DFT results

Rb2CuAuCl2Br4 in I4/mmm, tetragonal
functional: HSE06
cell volume V (20 atoms): 637.8 Å³

1T-VSe2 in P-3m1, trigonal
functional: HSE06+D3
volume of the conventional unit cell: 57.06 Å³
number of formula units Z: 1

tantalum vanadium silicide TaVSi in Imma, orthorhombic
functional: r²SCAN
cell volume V (Z = 4): 171.0 Å³
volume per atom: 14.25 Å³

La12Ni5Al intermetallic in Immm, orthorhombic
functional: r²SCAN
unit-cell volume: 1030 Å³
number of atoms in the cell: 36

potassium copper scandium telluride KCuSc2Te4 in P2/m, monoclinic
functional: r2SCAN+rVV10
volume of the conventional unit cell: 455.0 Å³
number of formula units Z: 2

rubidium sodium hydride RbNa2H3 in Immm, orthorhombic
functional: r2SCAN+D3(BJ)
unit cell volume: 213.2 Å³
number of atoms in the cell: 12
volume per atom: 17.77 Å³

RbLi2F3 in I4/mmm
functional: MS1
volume of the conventional unit cell: 148.4 Å³
number of atoms in the cell: 12

Ba3SiO4Te in P1, triclinic
functional: GGA-PBE
unit cell volume (9 atoms): 224.7 Å³

KCuUSe3 in Cmcm
functional: r2SCAN+rVV10
cell volume V: 624.5 Å³
number of formula units Z: 4
volume per atom: 26.02 Å³

MgFe48Sn15 in Fmm2
functional: r²SCAN
cell volume (256 atoms): 3617 Å³

CsLiTl2Cl6 in P3m1
functional: rev-vdW-DF2
unit-cell volume (10 atoms): 278.6 Å³

Hf2Nb2Zn intermetallic in I4/mmm, tetragonal
functional: HSE06
unit cell volume (Z = 2): 189.8 Å³
volume per atom: 18.98 Å³

magnesium cadmium sulfide MgCdS2 in I-42d, tetragonal
functional: HSE06
unit cell volume: 806.1 Å³
number of formula units Z: 8
volume per atom: 25.19 Å³

Cd2SnGeAs4 in I-4
functional: GGA-PBEsol
cell volume: 423.0 Å³
number of formula units Z: 2
volume per atom: 26.44 Å³

Na2GeBr2Cl2 in Cmmm, orthorhombic
functional: LDA
volume of the conventional unit cell (14 atoms): 342.2 Å³

TiTaMo2 in P4mm
functional: GGA-PBEsol
unit cell volume (4 atoms): 63.80 Å³
volume per atom: 15.95 Å³

HoMnPS in P-1, triclinic
functional: r2SCAN+rVV10
volume of the unit cell (48 atoms): 962.9 Å³

niobium boride NbB in Pnma, orthorhombic
functional: GGA-PBE
unit-cell volume: 91.92 Å³
number of formula units Z: 4

gallium hafnium tantalum oxide GaHfTaO6 in Cc, monoclinic
functional: GGA-PBE
volume of the conventional unit cell: 474.8 Å³
number of formula units Z: 4

zirconium sulfide ZrS2 in P63mc, hexagonal
functional: rev-vdW-DF2
unit-cell volume: 136.3 Å³
number of formula units Z: 2

double perovskite Ba2InTaO6
functional: r2SCAN+rVV10
unit cell volume: 567.2 Å³
number of formula units Z: 4

hafnium palladium germanide HfPdGe in F-43m, cubic
functional: PET-OMat-S (machine-learned potential)
unit cell volume (12 atoms): 231.3 Å³

Sn(PO4)Cl in C2/c, monoclinic
functional: r²SCAN
volume of the unit cell (Z = 4): 413.3 Å³

cesium thallium bromide CsTlBr2 in R-3m, rhombohedral
functional: PET-OMAD-S (machine-learned potential)
unit cell volume (hexagonal axes, 12 atoms): 483.7 Å³
volume per atom: 40.31 Å³

otavite (CdCO3) in R-3c, rhombohedral
functional: RPBE
volume of the conventional unit cell (hexagonal axes, Z = 6): 376.3 Å³

Zn3AsI3 in Pm, monoclinic
functional: r2SCAN+rVV10
unit cell volume (7 atoms): 212.5 Å³

In2GaAlO6 in R3
functional: r²SCAN
volume of the conventional unit cell (hexagonal axes): 317.7 Å³
number of formula units Z: 3
volume per atom: 10.59 Å³

BeSiSb2 in Amm2
functional: r²SCAN
unit cell volume: 791.2 Å³
number of formula units Z: 8

In5P3As2 in C2, monoclinic
functional: GFN1-xTB (tight binding)
volume of the conventional unit cell: 542.2 Å³
number of formula units Z: 2

Si3Ge2Sn in I-4m2
functional: MACE-MPA-0 (machine-learned potential)
cell volume V (Z = 2): 281.0 Å³

ZrSi7C8 in P3m1
functional: PET-OMAD-S (machine-learned potential)
unit cell volume: 176.4 Å³
number of atoms in the cell: 16
volume per atom: 11.03 Å³

magnesium zinc selenide MgZn2Se3 in Imm2, orthorhombic
functional: PET-OMat-S (machine-learned potential)
cell volume (Z = 2): 296.6 Å³
volume per atom: 24.71 Å³